* Sr2Bi2O2Te3 (C2/m): r²SCAN+rVV10 E_above_hull 0.0 meV per atom, cohesive energy 4.02 eV per atom, D_calc 6.67 g cm⁻³, ΔEf with SOC -1.487 eV per atom
* Cs2LiPuI6 (C2/m): r²SCAN+rVV10 E_above_hull 0.0 meV per atom, cohesive energy 3.15 eV per atom, D_calc 4.98 g cm⁻³, ΔEf with SOC -1.569 eV per atom
* BiMnO(PO4) (P21/c): r²SCAN+U E_above_hull 0.0 meV per atom, D_calc 5.77 g cm⁻³, ΔEf with SOC -2.120 eV per atom
* RbPb2PuBr8 (P2/m): r²SCAN+rVV10 E_above_hull 76 meV per atom, cohesive energy 3.33 eV per atom, D_calc 5.12 g cm⁻³, ΔEf with SOC -1.394 eV per atom
* C15H17N3O3 (P-1): r²SCAN+rVV10 E_above_hull 186 meV per atom, cohesive energy 4.90 eV per atom, D_calc 1.40 g cm⁻³
* FeH2Br5 (P21/m): r²SCAN+U+rVV10 E_above_hull 71 meV per atom, D_calc 3.26 g cm⁻³
* CsTl2CeCl6 (P21/c): r²SCAN+U E_above_hull 32 meV per atom, D_calc 4.11 g cm⁻³
* KAgUS3 (Cmcm): r²SCAN+rVV10 E_above_hull 0.0 meV per atom, cohesive energy 4.61 eV per atom, D_calc 5.42 g cm⁻³, ΔEf with SOC -1.388 eV per atom
* CsAsH2 (Pmmn): r²SCAN+rVV10 E_above_hull 24 meV per atom, cohesive energy 2.45 eV per atom, D_calc 3.20 g cm⁻³
* NaCu2UBr8 (P-1): r²SCAN+U E_above_hull 30 meV per atom, D_calc 4.52 g cm⁻³
* titanium trichloride (TiCl3) (P-1): r²SCAN+U+rVV10 E_above_hull 0.0 meV per atom, D_calc 2.66 g cm⁻³; vs expt.: TiCl3 (phase not stated): density = 2.71 g/cm³